Calculated properties

r2SCAN with spin-orbit coupling predicts that Pb2KCl5 (P21/c) (geometry optimized at the r²SCAN+rVV10 level) (remark: it relaxed far from the starting structure) has a theoretical energy gap of 3.40 eV. Experimentally, it has a band gap of 4.79 eV (monoclinic).
r2SCAN+U+rVV10 predicts that FrMnBr3 (P63/mmc) has a d ln M/d ln V of 0.05 and an inverse volume compressibility of 17.9 GPa.
DFT-PBEsol predicts that Sr3Ca2Bi2O2 (P-4m2) has a volume per atom of 26.3 Å^3/atom.
r2SCAN+U gives Mn2SnF6 (P-31m) an electron effective mass of 0.74 m₀.